Within r2SCAN meta-GGA, Hf1 Sb1 Te1 [Immm] is found to have a density of 9.31 g/cm3, a formation energy with respect to competing phases of -2 meV/atom, a crystal binding energy relative to isolated atoms of 4.46 eV per atom and a D(E_F) of 0.16 per eV per atom.
O1 Sc2 [P3̄m1] was studied in r2SCAN meta-GGA, where its density equals 3.81 g/cm3, its formation energy with respect to competing phases equals 30 meV/atom, its crystal binding energy relative to isolated atoms equals 5.75 eV per atom and its D(E_F) equals 0.41 per eV per atom.
EuAuAg [C2/m] was studied in GGA-PBEsol, where its density equals 11.21 g/cm3, its mean distance to the closest neighbouring atom equals 2.853 Å, its unit cell dimension a equals 10.69 Å, its unit-cell parameter b equals 4.667 Å, its length of lattice vector c equals 7.146 Å and its conventional unit-cell parameter β equals 130.6 °.
Within r2SCAN meta-GGA, Co2Ni [Immm] is found to have a density of 9.19 g/cm3, a formation energy with respect to competing phases of 37 meV/atom, a crystal binding energy relative to isolated atoms of 4.68 eV per atom and a D(E_F) of 1.06 per eV per atom.
Within r2SCAN+U, Mo2O3 [P6322] is found to have a density of 6.78 g/cm3 and a formation energy with respect to competing phases of 106 meV/atom.
As measured, Ca (Fm-3m) has a density of 1.54 g/cm³ (cubic). Within r2SCAN meta-GGA, alpha-calcium metal is found to have a density of 1.54 g/cm3 and a D(E_F) of 1.245 per eV per atom.
Within r2SCAN meta-GGA, Al1 Cu4 La2 Sn3 [P4̄m2] is found to have a density of 7.36 g/cm3.
Within r2SCAN+rVV10, amorphous In70Hf30 oxide (remark: a learned potential made the glass) is found to have a density of 7.61 g/cm3.
Within r2SCAN+rVV10, C2 La1 Na1 O6 [Pmc2₁] is found to have a density of 3.85 g/cm3, a formation energy with respect to competing phases of 35 meV/atom and a crystal binding energy relative to isolated atoms of 6.11 eV per atom.
Within r2SCAN meta-GGA, Hg3BeTe4 [P-43m] is found to have a density of 7.29 g/cm3 and a formation energy with respect to competing phases of 32 meV/atom.
Co3In [Cmcm] was studied in r2SCAN meta-GGA, where its density equals 8.94 g/cm3, its formation energy with respect to competing phases equals 199 meV/atom, its crystal binding energy relative to isolated atoms equals 3.95 eV per atom and its D(E_F) equals 0.43 per eV per atom.
Within r2SCAN+rVV10, As2 Se5 Si1 [P2₁/m] is found to have a density of 4.62 g/cm3, a formation energy with respect to competing phases of 35 meV/atom and a crystal binding energy relative to isolated atoms of 3.30 eV per atom.
Within r2SCAN meta-GGA, C2 Ca2 Ga1 N5 [P2₁] is found to have a density of 3.08 g/cm3, a formation energy with respect to competing phases of 115 meV/atom and a crystal binding energy relative to isolated atoms of 5.45 eV per atom.
Au1 Ir1 La4 [P2₁/m] was studied in r2SCAN meta-GGA, where its density equals 8.53 g/cm3.
Within r2SCAN+U, F36 Fe5 Rb1 Ti5 [P2/m] is found to have a density of 2.98 g/cm3.
Within r2SCAN meta-GGA, Ca3 Sn5 [Cmcm] is found to have a density of 5.23 g/cm3, a formation energy with respect to competing phases of 47 meV/atom, a crystal binding energy relative to isolated atoms of 3.37 eV per atom and a D(E_F) of 0.36 per eV per atom.